[optB88-vdW] La₄Hg₃Ga in R-3m: cell volume (hexagonal axes) = 688.0 Å³, number of atoms in the cell = 24
[r2SCAN] B2 sodium iodide: cell volume (Z = 1) = 65.71 Å³
[PET-OMAD-S (machine-learned potential)] Ta₂V₃MoC₆ in P3m1: cell volume = 116.9 Å³, number of atoms in the cell = 12
[rVV10] iron thiophosphate in C2/m: cell volume (Z = 4) = 392.9 Å³
[r2SCAN+rVV10] LiBTe₂ in I-42d: cell volume (Z = 4) = 370.9 Å³
[PBEsol] Hf₂ZrGa₃Al₆ in Fmmm: cell volume = 814.2 Å³, number of atoms in the cell = 48
[r2SCAN] La₃Rh₂Pt in P6₃/mmc: cell volume = 305.2 Å³, number of formula units Z = 2
[r2SCAN+rVV10] oxovanadium(IV) hydroxide in Amm2: cell volume (Z = 4) = 198.7 Å³
[r2SCAN] Zr₃Re₂In in P4/mmm: cell volume = 115.9 Å³, number of atoms in the cell = 6, volume per atom = 19.32 Å³
[MACE-MPA-0 (machine-learned potential)] ScGeNO2 in Imma: cell volume (Z = 4) = 205.3 Å³
[PET-MAD-S 1.6 (machine-learned potential)] TiNbSi₄ in Amm2: cell volume (Z = 2) = 172.7 Å³
[r2SCAN] Na₃Hg in Fm-3m: cell volume (Z = 4) = 445.7 Å³
[vdW-DF3-opt2] lanthanum scandium oxide in P-6m2: cell volume (Z = 1) = 92.62 Å³
[WC] CuAlC₂O₆ in R-3: cell volume (hexagonal axes, 30 atoms) = 269.5 Å³, volume per atom = 8.984 Å³
[r2SCAN+rVV10] BSe in R-3m: cell volume (hexagonal axes, 12 atoms) = 195.2 Å³
[LAK] CuSnBi in P6₃mc (remark: doubtful: it relaxed to a cell whose proportions differ from the given one's by over 8%): cell volume = 175.2 Å³, number of formula units Z = 2